Q: What does PBEsol+DMFT give for trigonal CrMo<sub>2</sub>VN<sub>4</sub> (P3m1, #156)?
A: The electronic specific-heat coefficient γ is 11.344 mJ/(mol K²).

Task: estimate the DFT-r2SCAN result for rhombohedral Ag<sub>2</sub>PdCa<sub>4</sub> (R-3m, #166).
Answer: energy above the ground-state hull 75 meV/atom, cohesive energy (E<sub>coh</sub>) 2.93 eV atom⁻¹, Fermi-level density of states 0.50 per eV per atom, unrenormalized Sommerfeld coefficient γ<sub>0</sub> 8.33 mJ/(mol K²) and crystal density 4.20 g cm⁻³

Task: estimate the r2SCAN, quasi-harmonic to first order, at constant pressure, with the electrons' part, if any result for B3 MgTe.
Answer: C<sub>P</sub> (r²SCAN, T = 300 K) 47.0 J/(mol K)

Q: What does DFT-r2SCAN give for La3YO6 (Ia-3)?
A: The heat capacity C<sub>v</sub> at 50 K is 37 J/(mol K), the heat capacity C<sub>v</sub> at 100 K is 102 J/(mol K), the heat capacity C<sub>v</sub> at 200 K is 182 J/(mol K), the heat capacity C<sub>v</sub> at 298 K is 213 J/(mol K), the heat capacity C<sub>v</sub> at 600 K is 239 J/(mol K) and the heat capacity C<sub>v</sub> at 1000 K is 246 J/(mol K).

Task: estimate the r2SCAN+rVV10 result for Ag2CdSiTe3Se (Cm).
Answer: heat capacity C<sub>v</sub> at 50 K 96.0 J/(mol K), heat capacity C<sub>v</sub> at 100 K 148.0 J/(mol K), heat capacity C<sub>v</sub> at 200 K 180.8 J/(mol K), heat capacity C<sub>v</sub> at 298 K 190.4 J/(mol K), heat capacity C<sub>v</sub> at 600 K 196.8 J/(mol K) and heat capacity C<sub>v</sub> at 1000 K 198.4 J/(mol K)

Q: What does DFT-r2SCAN give for Sr5Ga5Sn (P-6m2)?
A: The energy above the ground-state hull is 55 meV/atom, the cohesive energy (E<sub>coh</sub>) is 2.97 eV atom⁻¹, the Fermi-level density of states is 0.35 per eV per atom, the unrenormalized Sommerfeld coefficient γ<sub>0</sub> is 8.9 mJ/(mol K²), the crystal density is 4.96 g cm⁻³ and the ΔE<sub>f</sub> with SOC is -0.570 eV atom⁻¹.

Task: estimate the DFT-r2SCAN result for tetragonal PtRh<sub>4</sub>Co (P4/mmm, #123).
Answer: energy above the ground-state hull 61 meV/atom, cohesive energy (E<sub>coh</sub>) 5.35 eV atom⁻¹, Fermi-level density of states 1.41 per eV per atom, unrenormalized Sommerfeld coefficient γ<sub>0</sub> 19.98 mJ/(mol K²), crystal density 13.51 g cm⁻³ and ΔE<sub>f</sub> with SOC 0.013 eV atom⁻¹

Task: estimate the r2SCAN+rVV10 result for rhombohedral SnP<sub>2</sub>Se<sub>6</sub> (R3, #146).
Answer: entropy of lattice vibrations at 50 K 51.3 J/(mol K), entropy of lattice vibrations at 100 K 128.7 J/(mol K), entropy of lattice vibrations at 200 K 243.0 J/(mol K), entropy of lattice vibrations at 298 K 322.2 J/(mol K), entropy of lattice vibrations at 600 K 470.7 J/(mol K) and entropy of lattice vibrations at 1000 K 584.1 J/(mol K)